{"compound": "trigonal YGaTeO6", "space_group": "P-31c", "method": "r²SCAN shifted to the HSE06 gap", "refractive index at long wavelengths": 1.86, "electronic permittivity": 3.45, "refractive index at 589 nm": 1.88, "birefringence at long wavelengths": 0.033, "birefringence at 589 nm": 0.034, "Abbe number": 51}